DFT results

Mg3SSeTe in P3m1 was studied in DFT-PBE, where its unit cell volume (Z = 2) equals 333.7 Å³ and its volume per atom equals 27.81 Å³.
CdSn2O3 in C2/m was studied in DFT-r2SCAN, where its volume of the unit cell (Z = 4) equals 425.6 Å³.
Within rVV10, Be2SeS in Imma is found to have a conventional cell volume of 281.2 Å³ and a number of formula units Z of 4.
K2BaThS4 in P2/m was studied in r2SCAN+rVV10, where its unit cell volume equals 239.8 Å³ and its number of formula units Z equals 1.
Within r2SCAN+SOC, lithium orthoniobate in I4/mmm is found to have a unit cell volume (Z = 2) of 142.5 Å³.
Within DFT-PBEsol, Sc2Ir3Ga in P-3m1 is found to have a unit-cell volume (Z = 2) of 183.0 Å³.
RhAl in P3m1 was studied in MACE-MPA-0 (machine-learned potential), where its volume of the unit cell equals 58.34 Å³ and its number of formula units Z equals 2.
Within DFT-r2SCAN, Rb2TlInO4 in P2/m is found to have a unit-cell volume of 129.3 Å³ and a number of atoms in the cell of 8.